Computed values

Task: estimate the r²SCAN+U result for CsTl2PuCl6 (P21/c).
Answer: electric field gradient Vzz at Cs -7.08 ×10²¹ V/m², cesium electric field gradient (EFG) asymmetry parameter 0.41, Cs quadrupolar coupling magnitude 0.587 MHz, maximum cesium nuclear quadrupole resonance (NQR) frequency 0.124 MHz, electric field gradient Vzz at Tl 3.13 ×10²¹ V/m² and thallium electric field gradient (EFG) asymmetry parameter 0.21